Simulation summary

1. wurtzite carborundum: PBEsol unit cell volume (Z = 2) 41.40 Å³, volume per atom 10.35 Å³